Computed values

Calculations on Ca8RhAu2 in C2/m with r2SCAN yield an interband ε2 (0.5 eV) of 63, an interband ε2 (0.75 eV) of 37, an interband ε2 (1 eV) of 26, an interband ε2 (1.25 eV) of 19, an interband ε2 (1.5 eV) of 15 and an interband ε2 (2 eV) of 8.0.
With r2SCAN, we obtain for Hf2Bi in C2/m an interband ε2 (0.5 eV) of 29, an interband ε2 (0.75 eV) of 21, an interband ε2 (1 eV) of 19, an interband ε2 (1.25 eV) of 21, an interband ε2 (1.5 eV) of 25 and an interband ε2 (2 eV) of 28.
Calculations on TaPd6In in P4/mmm with r2SCAN yield an interband ε2 (0.5 eV) of 11, an interband ε2 (0.75 eV) of 14, an interband ε2 (1 eV) of 42, an interband ε2 (1.25 eV) of 43, an interband ε2 (1.5 eV) of 45 and an interband ε2 (2 eV) of 36.
Calculations on Ce2PO2 in P-3m1 with r2SCAN yield an interband ε2 (3 eV) of 4.3 and an interband ε2 (5 eV) of 4.7.
Calculations on AmS in Fm-3m with r2SCAN yield an interband ε2 (0.5 eV) of 20, an interband ε2 (0.75 eV) of 13, an interband ε2 (1 eV) of 9.1, an interband ε2 (1.25 eV) of 8.0, an interband ε2 (1.5 eV) of 12 and an interband ε2 (2 eV) of 6.7.
With r2SCAN, we obtain for Sc5Rh4Zn in P4/mmm an interband ε2 (0.5 eV) of 70, an interband ε2 (0.75 eV) of 56, an interband ε2 (1 eV) of 39, an interband ε2 (1.25 eV) of 26, an interband ε2 (1.5 eV) of 18 and an interband ε2 (2 eV) of 10.
Calculations on ZrVB4 in P6/mmm with r2SCAN yield an interband ε2 (3 eV) of 13 and an interband ε2 (5 eV) of 9.2.
With r2SCAN, we obtain for SrMg11Ag in C2/m an interband ε2 (3 eV) of 4.3 and an interband ε2 (5 eV) of 1.0.
Calculations on La3Pd12Sn in P4/mmm with r2SCAN yield an interband ε2 (3 eV) of 17 and an interband ε2 (5 eV) of 11.
With r2SCAN, we obtain for HfMoSb4 in Cm an interband ε2 (0.5 eV) of 27, an interband ε2 (0.75 eV) of 20, an interband ε2 (1 eV) of 18, an interband ε2 (1.25 eV) of 20, an interband ε2 (1.5 eV) of 22 and an interband ε2 (2 eV) of 25.
With r2SCAN, we obtain for ordered AgGa0.5Al0.5 in Pmm2 an interband ε2 (3 eV) of 14 and an interband ε2 (5 eV) of 3.3.
Calculations on KTl2Sb in Cmcm with r²SCAN+rVV10 yield an interband ε2 (0.5 eV) of 17, an interband ε2 (0.75 eV) of 18, an interband ε2 (1 eV) of 16, an interband ε2 (1.25 eV) of 14, an interband ε2 (1.5 eV) of 13 and an interband ε2 (2 eV) of 19.
Calculations on SrCa2MgNi in P4/mmm with r2SCAN yield an interband ε2 (0.5 eV) of 42, an interband ε2 (0.75 eV) of 37, an interband ε2 (1 eV) of 25, an interband ε2 (1.25 eV) of 19, an interband ε2 (1.5 eV) of 14 and an interband ε2 (2 eV) of 10.
Calculations on K3Cd4F12 in Im-3 with r2SCAN yield an interband ε2 (3 eV) of 0.03 and an interband ε2 (5 eV) of 0.00.
Calculations on Ba3Pd4Ag2 in C2/m with r2SCAN yield an interband ε2 (3 eV) of 9.2 and an interband ε2 (5 eV) of 3.9.
Calculations on TaNbGaC in P-6m2 with r2SCAN yield an interband ε2 (3 eV) of 18 and an interband ε2 (5 eV) of 10.
Calculations on La3Hf2N6 in I4/mmm with r2SCAN yield an interband ε2 (0.5 eV) of 3.6, an interband ε2 (0.75 eV) of 0.88, an interband ε2 (1 eV) of 1.7, an interband ε2 (1.25 eV) of 2.7, an interband ε2 (1.5 eV) of 1.5 and an interband ε2 (2 eV) of 2.1.
With r2SCAN, we obtain for NbPd5Zn in P4/mmm an interband ε2 (3 eV) of 25 and an interband ε2 (5 eV) of 7.2.
With r2SCAN, we obtain for La6Mg2CoN in I4/m an interband ε2 (0.5 eV) of 63, an interband ε2 (0.75 eV) of 45, an interband ε2 (1 eV) of 27, an interband ε2 (1.25 eV) of 21, an interband ε2 (1.5 eV) of 22 and an interband ε2 (2 eV) of 16.
With r2SCAN, we obtain for Ca2Rh2Ge in C2/c an interband ε2 (0.5 eV) of 50, an interband ε2 (0.75 eV) of 33, an interband ε2 (1 eV) of 23, an interband ε2 (1.25 eV) of 24, an interband ε2 (1.5 eV) of 21 and an interband ε2 (2 eV) of 18.
With r2SCAN, we obtain for BaRuGe2 in P21/m an interband ε2 (0.5 eV) of 60, an interband ε2 (0.75 eV) of 38, an interband ε2 (1 eV) of 26, an interband ε2 (1.25 eV) of 20, an interband ε2 (1.5 eV) of 19 and an interband ε2 (2 eV) of 17.
With r2SCAN, we obtain for BaCaMg10 in Pmmm an interband ε2 (0.5 eV) of 58, an interband ε2 (0.75 eV) of 41, an interband ε2 (1 eV) of 39, an interband ε2 (1.25 eV) of 35, an interband ε2 (1.5 eV) of 31 and an interband ε2 (2 eV) of 15.
With r2SCAN, we obtain for Ti4ZnC2 in Cmcm an interband ε2 (0.5 eV) of 46, an interband ε2 (0.75 eV) of 33, an interband ε2 (1 eV) of 28, an interband ε2 (1.25 eV) of 24, an interband ε2 (1.5 eV) of 17 and an interband ε2 (2 eV) of 16.
Calculations on ordered CaGa0.75Al0.25 in Pmm2 with r2SCAN yield an interband ε2 (0.5 eV) of 11, an interband ε2 (0.75 eV) of 13, an interband ε2 (1 eV) of 16, an interband ε2 (1.25 eV) of 22, an interband ε2 (1.5 eV) of 25 and an interband ε2 (2 eV) of 14.